Simulation summary

With r2SCAN with HSE06 band edges, we obtain for an oxygen vacancy (V_O) in NbLaCa2O6 (Pc, monoclinic) (2a site (0.39, 0.43, 0.19), most favorable growth conditions for the defect) (remark: further charges may be stable) an E_form (EF at midgap) of -0.51 eV.
Calculations on Al on Mg's site in chalcopyrite MgSnAs2 (I-42d) (in the growth that favours it most) with r2SCAN+rVV10 with HSE06 band edges yield an E_form (EF at midgap) of 0.11 eV.
Calculations on N on Se's site in Ag2CdSnSe2S2 (Fmm2) (in the growth that favours it most) with r2SCAN+rVV10 with HSE06 band edges yield an E_form (EF at midgap) of 3.53 eV.
With r2SCAN+rVV10 with HSE06 band edges, we obtain for a lanthanum atom occupying an yttrium lattice site (La_Y) in diyttrium tritelluride (R-3m, rhombohedral) (growth conditions most conducive to defect formation) an E_form (EF at midgap) of 0.97 eV.
Calculations on a magnesium interstitial (Mg_i) in Bi2Mg2Sr (P-3m1, trigonal) (growth conditions most conducive to defect formation) with r2SCAN+rVV10 with HSE06 band edges (remark: further charges may be stable) yield an E_form (EF at midgap) of 0.86 eV.
Calculations on a hydrogen interstitial defect (H_i) in GaMg2SbN4 (Pmn2_1, orthorhombic) (growth conditions most conducive to defect formation) with r2SCAN with HSE06 band edges yield an E_form (EF at midgap) of 0.56 eV.
Calculations on an antimony interstitial (Sb_i) in SmLi3Sb2 (P-3m1, trigonal) (growth conditions most conducive to defect formation) with r2SCAN with HSE06 band edges (remark: further charges may be stable) yield an E_form (EF at midgap) of 3.33 eV.
With r2SCAN+rVV10 with HSE06 band edges, we obtain for a tellurium vacancy (V_Te) in SnHg2Rb2Te4 (C2/m, monoclinic) (4i site at (0.49, 0, 0.25), under the growth conditions most favorable for the defect) (remark: further charges may be stable) an E_form (EF at midgap) of 0.07 eV.
With r2SCAN with HSE06 band edges, we obtain for an oxygen atom occupying a phosphorus lattice site (O_P) in IrPTe (Pbca, orthorhombic) (growth conditions most conducive to defect formation) an E_form (EF at midgap) of 2.74 eV.
With r2SCAN+rVV10 with HSE06 band edges, we obtain for a lanthanum atom occupying a strontium lattice site (La_Sr) in ThSrBr6 (Pmma, orthorhombic) (growth conditions most conducive to defect formation) (remark: further charges may be stable; Its formation energy is below zero at every Fermi level, so either the crystal takes up this defect in bulk, or a competing phase that would limit it isn't listed) an E_form (EF at midgap) of -1.41 eV.
With r2SCAN with HSE06 band edges, we obtain for a selenium atom occupying a sulfur lattice site (Se_S) in shandite-type SnInCo3S2 (growth conditions most conducive to defect formation) an E_form (EF at midgap) of 0.39 eV.
With r2SCAN+rVV10 with HSE06 band edges, we obtain for a hydrogen interstitial defect (H_i) in Zn4CdTe4Se (Imm2, orthorhombic) (growth conditions most conducive to defect formation) an E_form (EF at midgap) of 2.20 eV.
Calculations on a titanium atom occupying a silicon lattice site (Ti_Si) in 27R-carborundum (3a site (0, 0, 0.3), most favorable growth conditions for the defect) with r2SCAN with HSE06 band edges yield an E_form (EF at midgap) of 2.24 eV.
Calculations on Al on Mg's site in MgAgSb (I-4c2) (in the growth that favours it most) with r2SCAN with HSE06 band edges (remark: further charges may be stable) yield an E_form (EF at midgap) of 0.96 eV.
Calculations on Sn on In's site in AgIn5S8 (F-43m) (site 16e at 0.63 0.63 0.63, in the growth that favours it most) with r2SCAN with HSE06 band edges yield an E_form (EF at midgap) of -0.52 eV.
Calculations on interstitial Si in Lu2SiO5 (P21/c) (in the growth that favours it most) with r2SCAN with HSE06 band edges yield an E_form (EF at midgap) of 3.51 eV.